Simulation summary

Calculations on CsScSe$_{2}$ in R-3m, rhombohedral with r2SCAN+rVV10 yield a ΔE for loss of solid elemental Se of 3.31 eV per Se atom and a mass of selenium liberated in step 1 relative to initial sample mass of 7.8 %.